1. CaMnSn [P4/nmm]: DFT (r2SCAN) 11 component of the elastic stiffness tensor in Voigt notation 103 GPa, 12 component of the elastic stiffness tensor in Voigt notation 11.6 GPa, 13 component of the elastic stiffness tensor in Voigt notation 31.6 GPa, 33 component of the elastic stiffness tensor in Voigt notation 80.5 GPa, 44 component of the elastic stiffness tensor in Voigt notation 33.7 GPa, 66 component of the elastic stiffness tensor in Voigt notation 35.2 GPa
2. C6H11NO [C2/c, no. 15]: r2SCAN+rVV10 46 component of the elastic stiffness tensor in Voigt notation -1.2 GPa
3. Ca3CuAu [C2/m, no. 12]: DFT (r2SCAN) 46 component of the elastic stiffness tensor in Voigt notation -3.1 GPa
4. Rh(O2)F4 [P-1, no. 2]: r2SCAN+rVV10 45 component of the elastic stiffness tensor in Voigt notation -1.3 GPa, 46 component of the elastic stiffness tensor in Voigt notation -0.5 GPa, 56 component of the elastic stiffness tensor in Voigt notation 2.9 GPa
5. Bi2ZnO4 [C2/m, no. 12]: DFT (r2SCAN) 11 component of the elastic stiffness tensor in Voigt notation 103 GPa, 12 component of the elastic stiffness tensor in Voigt notation 22.5 GPa, 13 component of the elastic stiffness tensor in Voigt notation 39.5 GPa, 22 component of the elastic stiffness tensor in Voigt notation 162 GPa, 23 component of the elastic stiffness tensor in Voigt notation 46.9 GPa, 33 component of the elastic stiffness tensor in Voigt notation 78.5 GPa
6. ScZr2 [Cmcm, no. 63]: DFT (r2SCAN) 44 component of the elastic stiffness tensor in Voigt notation 42.1 GPa, 55 component of the elastic stiffness tensor in Voigt notation 42.7 GPa, 66 component of the elastic stiffness tensor in Voigt notation 49.0 GPa
7. BaMnSe3 [P6_3/mmc, no. 194]: r2SCAN+rVV10 (remark: elastically unstable) 11 component of the elastic stiffness tensor in Voigt notation 78.7 GPa, 12 component of the elastic stiffness tensor in Voigt notation 31.0 GPa, 13 component of the elastic stiffness tensor in Voigt notation 24.8 GPa, 33 component of the elastic stiffness tensor in Voigt notation 82.5 GPa, 44 component of the elastic stiffness tensor in Voigt notation -5.3 GPa
8. Sr2RhCuAl4 [Amm2, no. 38]: DFT (r2SCAN) 44 component of the elastic stiffness tensor in Voigt notation 29.4 GPa, 55 component of the elastic stiffness tensor in Voigt notation 29.7 GPa, 66 component of the elastic stiffness tensor in Voigt notation 63.2 GPa
9. As8Te3 [R-3m, no. 166]: r2SCAN+rVV10 11 component of the elastic stiffness tensor in Voigt notation 122 GPa, 12 component of the elastic stiffness tensor in Voigt notation 34.9 GPa, 13 component of the elastic stiffness tensor in Voigt notation 28.4 GPa, 33 component of the elastic stiffness tensor in Voigt notation 30.4 GPa, 44 component of the elastic stiffness tensor in Voigt notation 30.0 GPa, 14 component of the elastic stiffness tensor in Voigt notation -17.7 GPa
10. La4IrZn [F-43m, no. 216]: DFT (r2SCAN) 11 component of the elastic stiffness tensor in Voigt notation 72.3 GPa, 12 component of the elastic stiffness tensor in Voigt notation 39.5 GPa, 44 component of the elastic stiffness tensor in Voigt notation 20.1 GPa
11. NiPt2Se6 [C2/m, no. 12]: r2SCAN+rVV10 44 component of the elastic stiffness tensor in Voigt notation 47.8 GPa, 55 component of the elastic stiffness tensor in Voigt notation 11.1 GPa, 66 component of the elastic stiffness tensor in Voigt notation 7.6 GPa, 15 component of the elastic stiffness tensor in Voigt notation 1.2 GPa, 25 component of the elastic stiffness tensor in Voigt notation 5.1 GPa, 35 component of the elastic stiffness tensor in Voigt notation 21.3 GPa
12. KV6O11 [P21]: r2SCAN+U 46 component of the elastic stiffness tensor in Voigt notation -0.4 GPa
13. C26H24N2O4 [P-1, no. 2]: r2SCAN+rVV10 44 component of the elastic stiffness tensor in Voigt notation 11.8 GPa, 55 component of the elastic stiffness tensor in Voigt notation 6.6 GPa, 66 component of the elastic stiffness tensor in Voigt notation 13.6 GPa, 14 component of the elastic stiffness tensor in Voigt notation 2.4 GPa, 15 component of the elastic stiffness tensor in Voigt notation -2.0 GPa, 16 component of the elastic stiffness tensor in Voigt notation -1.2 GPa
14. Nb2W6Mo3 [C2/m, no. 12]: DFT (r2SCAN) 11 component of the elastic stiffness tensor in Voigt notation 418 GPa, 12 component of the elastic stiffness tensor in Voigt notation 195 GPa, 13 component of the elastic stiffness tensor in Voigt notation 206 GPa, 22 component of the elastic stiffness tensor in Voigt notation 446 GPa, 23 component of the elastic stiffness tensor in Voigt notation 199 GPa, 33 component of the elastic stiffness tensor in Voigt notation 432 GPa
15. Ca3Pt2Zn2P4 [P-3m1, no. 164]: DFT (r2SCAN) 11 component of the elastic stiffness tensor in Voigt notation 187 GPa, 12 component of the elastic stiffness tensor in Voigt notation 89.4 GPa, 13 component of the elastic stiffness tensor in Voigt notation 43.0 GPa, 33 component of the elastic stiffness tensor in Voigt notation 123 GPa, 44 component of the elastic stiffness tensor in Voigt notation 35.4 GPa, 14 component of the elastic stiffness tensor in Voigt notation -3.8 GPa
16. Sr2(CN2)I2 [C2/m, no. 12]: r2SCAN+rVV10 11 component of the elastic stiffness tensor in Voigt notation 75.1 GPa, 12 component of the elastic stiffness tensor in Voigt notation 19.9 GPa, 13 component of the elastic stiffness tensor in Voigt notation 28.0 GPa, 22 component of the elastic stiffness tensor in Voigt notation 49.1 GPa, 23 component of the elastic stiffness tensor in Voigt notation 13.1 GPa, 33 component of the elastic stiffness tensor in Voigt notation 12.6 GPa